r2SCAN run on B2 Ge1 Mn2 Rh5 (space group P4/mbm) finished: principal EFG component V_zz at the Mn site = -1.98 ×10²¹ V/m², manganese electric field gradient (EFG) asymmetry parameter = 0.68, magnitude of the Mn quadrupole coupling constant = 15.8 MHz, max. NQR freq. (Mn) = 4.40 MHz, principal EFG component V_zz at the Ge site = 9.31 ×10²¹ V/m², germanium electric field gradient (EFG) asymmetry parameter = 0.00
r²SCAN+U run on Cu2 F4 Tl1 (space group C2/c) finished: principal EFG component V_zz at the Tl site = 4.97 ×10²¹ V/m², thallium electric field gradient (EFG) asymmetry parameter = 0.37
r2SCAN run on cubic perovskite CsEuF3 finished: principal EFG component V_zz at the Cs site = 0.00 ×10²¹ V/m², principal EFG component V_zz at the Eu site = 0.00 ×10²¹ V/m², principal EFG component V_zz at the F site = -0.16 ×10²¹ V/m², fluorine electric field gradient (EFG) asymmetry parameter = 0.00
r2SCAN run on Gd1 Ge1 O6 Sb1 (space group P312) finished: principal EFG component V_zz at the Gd site = -9.43 ×10²¹ V/m², gadolinium electric field gradient (EFG) asymmetry parameter = 0.00, magnitude of the Gd quadrupole coupling constant = 290 MHz, max. NQR freq. (Gd) = 145 MHz, principal EFG component V_zz at the Ge site = 1.20 ×10²¹ V/m², germanium electric field gradient (EFG) asymmetry parameter = 0.00
r²SCAN+rVV10 run on Cd1 Cs3 I8 Rb3 (space group R-3m) finished: principal EFG component V_zz at the Cs site = -5.01 ×10²¹ V/m², cesium electric field gradient (EFG) asymmetry parameter = 0.94, magnitude of the Cs quadrupole coupling constant = 0.415 MHz, max. NQR freq. (Cs) = 0.081 MHz, principal EFG component V_zz at the Rb site = 2.43 ×10²¹ V/m², rubidium electric field gradient (EFG) asymmetry parameter = 0.54
r2SCAN run on Rb4H4Te2O10·10H2O (space group P-1) finished: principal EFG component V_zz at the Te site = 13.1 ×10²¹ V/m², tellurium electric field gradient (EFG) asymmetry parameter = 0.47
r2SCAN run on Ge1 Si1 Ti1 (space group Fdd2) finished: principal EFG component V_zz at the Ti site = -1.50 ×10²¹ V/m², titanium electric field gradient (EFG) asymmetry parameter = 0.87, magnitude of the Ti quadrupole coupling constant = 8.96 MHz, max. NQR freq. (Ti) = 1.76 MHz, principal EFG component V_zz at the Ge site = -9.18 ×10²¹ V/m², germanium electric field gradient (EFG) asymmetry parameter = 0.23
r2SCAN run on Co1 La4 Rh1 (space group C2/m) finished: principal EFG component V_zz at the Rh site = -4.38 ×10²¹ V/m²
r2SCAN run on Bi2 Ca1 O5 (space group Pbca) finished: principal EFG component V_zz at the Ca site = -2.11 ×10²¹ V/m², calcium electric field gradient (EFG) asymmetry parameter = 0.58, magnitude of the Ca quadrupole coupling constant = 2.08 MHz, max. NQR freq. (Ca) = 0.431 MHz
r2SCAN run on As1 Br3 Ca6 N2 (space group C2/m) finished: principal EFG component V_zz at the As site = 2.83 ×10²¹ V/m², arsenic electric field gradient (EFG) asymmetry parameter = 0.04, magnitude of the As quadrupole coupling constant = 21.3 MHz, max. NQR freq. (As) = 10.6 MHz, principal EFG component V_zz at the N site = 1.04 ×10²¹ V/m², nitrogen electric field gradient (EFG) asymmetry parameter = 0.03
r2SCAN run on ordered Fe3Ga0.2Al0.8 (space group P4/mmm) finished: principal EFG component V_zz at the Ga site = 0.47 ×10²¹ V/m², gallium electric field gradient (EFG) asymmetry parameter = 0.00, magnitude of the Ga quadrupole coupling constant = 1.93 MHz, max. NQR freq. (Ga) = 0.963 MHz
r2SCAN run on ordered Ba0.5Ca0.5AgZn (space group P-3m1) finished: principal EFG component V_zz at the Ba site = -6.88 ×10²¹ V/m², barium electric field gradient (EFG) asymmetry parameter = 0.00, magnitude of the Ba quadrupole coupling constant = 39.2 MHz, max. NQR freq. (Ba) = 19.6 MHz, principal EFG component V_zz at the Ca site = 0.86 ×10²¹ V/m², calcium electric field gradient (EFG) asymmetry parameter = 0.00
r2SCAN run on Hf2 N2 S1 (space group Immm) finished: principal EFG component V_zz at the Hf site = 24.3 ×10²¹ V/m², hafnium electric field gradient (EFG) asymmetry parameter = 0.47, magnitude of the Hf quadrupole coupling constant = 1977 MHz, max. NQR freq. (Hf) = 414 MHz, principal EFG component V_zz at the N site = 0.69 ×10²¹ V/m², nitrogen electric field gradient (EFG) asymmetry parameter = 0.74
r²SCAN+U run on Na2BaCrO4 (space group I-42m) finished: principal EFG component V_zz at the O site = 4.00 ×10²¹ V/m², oxygen electric field gradient (EFG) asymmetry parameter = 0.37, magnitude of the O quadrupole coupling constant = 2.48 MHz, max. NQR freq. (O) = 0.724 MHz
r²SCAN+U+rVV10 run on Br6 Na1 Tl2 V1 (space group R-3) finished: principal EFG component V_zz at the V site = 7.05 ×10²¹ V/m², vanadium electric field gradient (EFG) asymmetry parameter = 0.00, magnitude of the V quadrupole coupling constant = 8.86 MHz, max. NQR freq. (V) = 1.90 MHz, principal EFG component V_zz at the Br site = 17.8 ×10²¹ V/m², bromine electric field gradient (EFG) asymmetry parameter = 0.26
r2SCAN run on Ir1 Mn2 Ru1 Si2 Ti2 (space group P-4m2) finished: principal EFG component V_zz at the Ti site = -0.47 ×10²¹ V/m², titanium electric field gradient (EFG) asymmetry parameter = 0.80, magnitude of the Ti quadrupole coupling constant = 2.80 MHz, max. NQR freq. (Ti) = 0.560 MHz, principal EFG component V_zz at the Ru site = 0.05 ×10²¹ V/m²
r2SCAN run on Cs2K4Mg2O5 (space group C2/m) finished: principal EFG component V_zz at the Cs site = -8.95 ×10²¹ V/m², cesium electric field gradient (EFG) asymmetry parameter = 0.38, magnitude of the Cs quadrupole coupling constant = 0.742 MHz, max. NQR freq. (Cs) = 0.157 MHz, principal EFG component V_zz at the Mg site = 6.59 ×10²¹ V/m², magnesium electric field gradient (EFG) asymmetry parameter = 0.16
r2SCAN run on Ag4 Cl7 Li1 (space group Cm) finished: principal EFG component V_zz at the Li site = 0.02 ×10²¹ V/m²
r2SCAN run on Au1 Pd2 Sc5 (space group I4/mcm) finished: principal EFG component V_zz at the Pd site = -8.26 ×10²¹ V/m², palladium electric field gradient (EFG) asymmetry parameter = 0.44, magnitude of the Pd quadrupole coupling constant = 132 MHz, max. NQR freq. (Pd) = 38.2 MHz
r²SCAN+U run on CuTa2O6 (space group C2/m) finished: principal EFG component V_zz at the Cu site = 16.9 ×10²¹ V/m², copper electric field gradient (EFG) asymmetry parameter = 0.50, magnitude of the Cu quadrupole coupling constant = 89.7 MHz, max. NQR freq. (Cu) = 46.7 MHz, principal EFG component V_zz at the Ta site = -18.1 ×10²¹ V/m², tantalum electric field gradient (EFG) asymmetry parameter = 0.87
r2SCAN run on Al1 Ge8 Y4 (space group Pmm2) finished: principal EFG component V_zz at the Al site = 0.25 ×10²¹ V/m², aluminum electric field gradient (EFG) asymmetry parameter = 0.12, magnitude of the Al quadrupole coupling constant = 0.869 MHz, max. NQR freq. (Al) = 0.260 MHz
r2SCAN run on Ag1 Ba5 Si2 (space group I4/mcm) finished: principal EFG component V_zz at the Ag site = -8.05 ×10²¹ V/m², silver electric field gradient (EFG) asymmetry parameter = 0.00, principal EFG component V_zz at the Si site = 2.13 ×10²¹ V/m², silicon electric field gradient (EFG) asymmetry parameter = 0.38
r²SCAN+rVV10 run on ordered CuGaTe1.5S0.5 (space group C2) finished: principal EFG component V_zz at the Cu site = -1.93 ×10²¹ V/m², copper electric field gradient (EFG) asymmetry parameter = 0.82, magnitude of the Cu quadrupole coupling constant = 10.2 MHz, max. NQR freq. (Cu) = 5.67 MHz, principal EFG component V_zz at the Ga site = -0.85 ×10²¹ V/m², gallium electric field gradient (EFG) asymmetry parameter = 0.88
r2SCAN run on As1 C2 Ga1 Nb4 (space group P-6m2) finished: principal EFG component V_zz at the Ga site = -13.3 ×10²¹ V/m², gallium electric field gradient (EFG) asymmetry parameter = 0.00, magnitude of the Ga quadrupole coupling constant = 55.0 MHz, max. NQR freq. (Ga) = 27.5 MHz, principal EFG component V_zz at the C site = 0.14 ×10²¹ V/m², carbon electric field gradient (EFG) asymmetry parameter = 0.00
r²SCAN+rVV10 run on C14H13AuClN3 (space group P-1) finished: principal EFG component V_zz at the Cl site = 15.2 ×10²¹ V/m², chlorine electric field gradient (EFG) asymmetry parameter = 0.04, magnitude of the Cl quadrupole coupling constant = 30.1 MHz, max. NQR freq. (Cl) = 15.0 MHz
r²SCAN+rVV10 run on Cl6 In2 Pb1 Sn1 (space group R3) finished: principal EFG component V_zz at the Pb site = -12.3 ×10²¹ V/m², lead electric field gradient (EFG) asymmetry parameter = 0.00, principal EFG component V_zz at the Sn site = -8.93 ×10²¹ V/m², tin electric field gradient (EFG) asymmetry parameter = 0.00
r2SCAN run on SrPtGaAl2 (space group I4mm) finished: principal EFG component V_zz at the Sr site = 4.29 ×10²¹ V/m², strontium electric field gradient (EFG) asymmetry parameter = 0.00, magnitude of the Sr quadrupole coupling constant = 31.7 MHz, max. NQR freq. (Sr) = 5.28 MHz, principal EFG component V_zz at the Ga site = -0.60 ×10²¹ V/m², gallium electric field gradient (EFG) asymmetry parameter = 0.00
r2SCAN run on ordered Rb0.5K0.5VO3 (space group C2/c) finished: principal EFG component V_zz at the Rb site = -3.85 ×10²¹ V/m², rubidium electric field gradient (EFG) asymmetry parameter = 0.96, magnitude of the Rb quadrupole coupling constant = 12.4 MHz, max. NQR freq. (Rb) = 7.10 MHz, principal EFG component V_zz at the K site = 1.10 ×10²¹ V/m², potassium electric field gradient (EFG) asymmetry parameter = 0.89
r2SCAN run on PtSiBi (space group C2/m) finished: principal EFG component V_zz at the Si site = -0.88 ×10²¹ V/m², silicon electric field gradient (EFG) asymmetry parameter = 0.99, principal EFG component V_zz at the Bi site = 26.3 ×10²¹ V/m², bismuth electric field gradient (EFG) asymmetry parameter = 0.30, magnitude of the Bi quadrupole coupling constant = 269 MHz, max. NQR freq. (Bi) = 44.5 MHz
r2SCAN run on Co1 Ti4 Zr1 (space group C2/m) finished: principal EFG component V_zz at the Zr site = 5.60 ×10²¹ V/m², zirconium electric field gradient (EFG) asymmetry parameter = 0.63, magnitude of the Zr quadrupole coupling constant = 23.8 MHz, max. NQR freq. (Zr) = 6.71 MHz, principal EFG component V_zz at the Co site = 1.54 ×10²¹ V/m², cobalt electric field gradient (EFG) asymmetry parameter = 0.10
r2SCAN run on calcium bismuth titanate (CaBi4Ti4O15) (space group Cmc21) finished: principal EFG component V_zz at the Ca site = -1.38 ×10²¹ V/m², calcium electric field gradient (EFG) asymmetry parameter = 0.63, magnitude of the Ca quadrupole coupling constant = 1.36 MHz, max. NQR freq. (Ca) = 0.279 MHz
r²SCAN+rVV10 run on Ag2 Np1 Rb2 Se4 (space group C2/m) finished: principal EFG component V_zz at the Rb site = -2.23 ×10²¹ V/m², rubidium electric field gradient (EFG) asymmetry parameter = 0.07, magnitude of the Rb quadrupole coupling constant = 7.20 MHz, max. NQR freq. (Rb) = 3.60 MHz, principal EFG component V_zz at the Ag site = -1.11 ×10²¹ V/m², silver electric field gradient (EFG) asymmetry parameter = 0.80